Computed values

HfNiGe in #62 by DFT (r2SCAN) → unit-cell volume 181.6 Å³, number of atoms in the cell 12
K2PtBr6 (potassium hexabromoplatinate(IV)) in #148 by r²SCAN+rVV10 → unit-cell volume (hexagonal axes, 27 atoms) 800.3 Å³
NbZrCN in #25 by PET-OMat-S (machine-learned potential) → unit-cell volume 94.39 Å³, number of atoms in the cell 8
MoCu4 in #139 by DFT (PBEsol) → unit-cell volume 121.4 Å³, number of formula units Z 2
BaMgBiH in #156 by LAK → unit-cell volume (4 atoms) 112.8 Å³, volume per atom 28.21 Å³
ThOTe (thorium oxytelluride) in #129 by DFT (r2SCAN) (remark: it relaxed far from the starting structure) → unit-cell volume (6 atoms) 146.4 Å³
In2GaAlP4 in #8 by DFT (r2SCAN) → unit-cell volume 368.1 Å³, number of atoms in the cell 16
In3P2As in I-4m2 by DFT (LDA) → unit-cell volume 308.1 Å³, number of atoms in the cell 12, volume per atom 25.67 Å³
Zr3Pt2NiGa3 in #189 by DFT (PBEsol) → unit-cell volume (9 atoms) 149.3 Å³
Ba2BiNbO6 in R-3 by DFT (r2SCAN) → unit-cell volume (hexagonal axes) 473.4 Å³, number of atoms in the cell 30
MgIrLi2 in I4/mmm by optB86b-vdW → unit-cell volume 117.1 Å³, number of formula units Z 2
SrZn2Ge2 in I4/mmm by DFT (PBEsol) → unit-cell volume (10 atoms) 198.7 Å³